[r2SCAN+rVV10] Nb3S4(10-10)/cubic CuI(110) interface: closest atomic contact across the interface = 2.32 Å, interfacial dipole energy = -0.389 eV